First-principles data

monoclinic GdNaGe2O6 (C2/c, monoclinic)
functional: r2SCAN
MFA critical temperature Tc: 7.3 K
ΘCW: -7.3 K
energy width of the spin-wave spectrum: 0.54 meV
spin-wave velocity vsw (maximum): 0.23 km/s
slowest magnon speed: 0.04 km/s

rhombohedral Ca2NCl (R-3m, rhombohedral)
functional: r2SCAN
minimum optical phonon frequency ω_min at the Γ point (imaginary modes negative): 132.7 cm^-1
direction-averaged lattice contribution to the thermal conductivity at 300 K: 7.402 W/(m·K)
lattice thermal conductivity perpendicular to the c axis at 300 K: 9.076 W/(m·K)
lattice thermal conductivity parallel to c (300 K): 4.053 W/(m·K)
isotopically pure lattice thermal conductivity κ_pure at 300 K, averaged over x, y and z: 7.714 W/(m·K)

NaAg2PSe4 (I-42m)
functional: HSE06
calculated electronic band gap: 1.4 eV

BaCa2Zn2Sn2 (R-3m)
functional: r2SCAN
density of states at the Fermi level: 0.10 per eV per atom